First-principles data

Cs2KMoBr4Cl2 (I4/mmm, no. 139); optPBE-vdW; cell volume 714.2 Å³; number of formula units Z 2
BeCd4S5 (I-4, no. 82); DFT-PBEsol; cell volume 441.1 Å³; number of formula units Z 2
Sr2TeCl2 (R-3m); rev-vdW-DF2; cell volume (hexagonal axes) 502.0 Å³; number of formula units Z 3
In3AlN4 (P3m1, no. 156); GFN1-xTB (tight binding); cell volume 129.0 Å³; number of atoms in the cell 8
ScSi2 (Cmcm); DFT-r2SCAN; cell volume 202.0 Å³; number of atoms in the cell 12
SrPt2SnAs (P21/m, no. 11); PET-OMAD-S (machine-learned potential); cell volume (Z = 2) 210.0 Å³
CoCrS2Br2 (Pmm2); rVV10; cell volume (Z = 1) 127.8 Å³
AgNi3Cu2 (P-3m1, no. 164); DFT-HSE06 (remark: doubtful); cell volume (12 atoms) 154.1 Å³; volume per atom 12.84 Å³
SrMnOS (Pmmm, no. 47); DFT-PBE; cell volume (4 atoms) 78.04 Å³
LiPdBe (P4/nmm, no. 129); DFT-r2SCAN; cell volume 77.58 Å³; number of formula units Z 2
Cs2NaCrF6 (Fm-3m); MACE-MPA-0 (machine-learned potential); cell volume (Z = 4) 706.6 Å³
HfTi3C4 (P4/mmm, no. 123); BLYP; cell volume 89.81 Å³; number of atoms in the cell 8; volume per atom 11.23 Å³
AlGa3Sb4 (P-43m, no. 215); DFT-PBE; cell volume 240.7 Å³; number of atoms in the cell 8; volume per atom 30.08 Å³
CuOs2F12 (P-1, no. 2); r2SCAN+rVV10; cell volume 188.7 Å³; number of formula units Z 1
Zr4ZnIn (C2/m, no. 12); DFT-r2SCAN; cell volume 257.1 Å³; number of formula units Z 2
BaLaNi2Ru2Ge4 (C222, no. 21); BEEF-vdW; cell volume (20 atoms) 392.3 Å³
CsRbPdH2 (R3m, no. 160); r2SCAN+rVV10; cell volume (hexagonal axes) 447.0 Å³; number of formula units Z 3
MnZnO2 (P-4m2); DFT-HSE06; cell volume 50.79 Å³; number of atoms in the cell 4
FrYS2 (P63/mmc); PET-MAD-S 1.6+D3(BJ) (machine-learned potential); cell volume 237.4 Å³; number of formula units Z 2
orthorhombic Sb2Se3 (Pnma, no. 62); PET-OMat-S+D3(BJ) (machine-learned potential); cell volume (Z = 4) 528.1 Å³
Co3NiCu6 (C2, no. 5); EAM (force field); cell volume (Z = 2) 230.6 Å³
SrAl2S2Se2 (Cccm, no. 66); DFT-r2SCAN; cell volume (28 atoms) 712.7 Å³; volume per atom 25.45 Å³
MgZn6Te7 (R3m); DFT-r2SCAN; cell volume (hexagonal axes) 1230 Å³; number of formula units Z 3
LiBO2 (Cmc21, no. 36); DFT-r2SCAN; cell volume (16 atoms) 147.8 Å³
TeSe2O6 (P21, no. 4); r2SCAN+rVV10; cell volume 264.2 Å³; number of formula units Z 2
In2BP3O12 (P63/m, no. 176); DFT-r2SCAN; cell volume (Z = 2) 454.7 Å³
InAsCrO6 (P312); DFT-PBEsol; cell volume (Z = 1) 92.09 Å³; volume per atom 10.23 Å³
fcc Ag; EAM (force field); cell volume 68.40 Å³; number of atoms in the cell 4
Sr9Bi2Te6 (Cmc21); r2SCAN+rVV10; cell volume (68 atoms) 2633 Å³; volume per atom 38.72 Å³
Sr12Zn2Co6O25 (C2/m, no. 12); r2SCAN+U; cell volume (Z = 2) 1193 Å³; volume per atom 13.26 Å³
U2Rh3Si5 (Ibam, no. 72); DFT-r2SCAN; cell volume (40 atoms) 663.2 Å³
Cu6In (R-3, no. 148); DFT-r2SCAN; cell volume (hexagonal axes, Z = 3) 272.2 Å³